compound	space group	functional	remark	result
Nb3Ta5	P4/mmm	r2SCAN	-	unit-cell volume 144.3 Å³; number of formula units Z 1; volume per atom 18.04 Å³
Sc2Zn	I4/mmm	PET-OMAD-S (machine-learned potential)	-	unit-cell volume 120.6 Å³; number of atoms in the cell 6
AlB2-type B2Cr	P6/mmm	SevenNet-0 (machine-learned potential)	-	unit-cell volume 23.00 Å³; number of atoms in the cell 3
CsFeO2	Cc	r²SCAN+U	-	unit-cell volume (Z = 8) 593.0 Å³
S4SiSn	I-4	optB88-vdW	doubtful: it relaxed to a cell whose proportions differ from the given one's by over 8%	unit-cell volume 298.4 Å³; number of formula units Z 2; volume per atom 24.87 Å³
AlGaZr4	I422	PET-OMAD-S (machine-learned potential)	-	unit-cell volume 239.5 Å³; number of atoms in the cell 12
Bi4Cl4OS3	P3m1	rVV10	-	unit-cell volume 327.6 Å³; number of atoms in the cell 12; volume per atom 27.30 Å³
C6Si5Ti	R3	GFN1-xTB (tight binding)	-	unit-cell volume (hexagonal axes, 36 atoms) 409.3 Å³
WNi4	I4/mmm	MACE-MPA-0 (machine-learned potential)	-	unit-cell volume (10 atoms) 118.9 Å³
MgMnNNi2	P4/mmm	MACE-MPA-0 (machine-learned potential)	-	unit-cell volume 57.79 Å³; number of formula units Z 1
BaP2Pd2	P4/mmm	PET-OMat-S (machine-learned potential)	-	unit-cell volume (Z = 1) 106.6 Å³; volume per atom 21.31 Å³
C2N2Ni	Cmcm	r²SCAN+rVV10	-	unit-cell volume (Z = 8) 574.4 Å³
MnRhBi3	Cmmm	MACE-MPA-0 (machine-learned potential)	-	unit-cell volume (20 atoms) 516.7 Å³; volume per atom 25.83 Å³
rock-salt BrK	Fm-3m	LAK	-	unit-cell volume 280.5 Å³; number of formula units Z 4
Bi3SbY4	Cmmm	OFR2	-	unit-cell volume 481.6 Å³; number of formula units Z 2
MoNbS4	P2/m	PBE+D3(BJ)	-	unit-cell volume 107.6 Å³; number of formula units Z 1
NiCo3B2	Fmm2	r2SCAN	-	unit-cell volume 206.8 Å³; number of formula units Z 4; volume per atom 8.618 Å³
delafossite CuO2Pr	-	r2SCAN	-	unit-cell volume (hexagonal axes) 212.3 Å³; number of atoms in the cell 12
AlGeMgO6Y	Ibca	r2SCAN	-	unit-cell volume 1757 Å³; number of atoms in the cell 160
Au2OsRu3Sc6	I4mm	PBEsol	-	unit-cell volume (Z = 2) 403.0 Å³
O7P2Zn2	P21/c	r2SCAN	-	unit-cell volume 240.2 Å³; number of formula units Z 2
NTi	-	WC	-	unit-cell volume 74.93 Å³; number of atoms in the cell 8
Ag3Co7	Amm2	r2SCAN	-	unit-cell volume 264.0 Å³; number of atoms in the cell 20; volume per atom 13.20 Å³
F6InPd	P2/c	PET-MAD-S 1.6 (machine-learned potential)	-	unit-cell volume (Z = 2) 217.9 Å³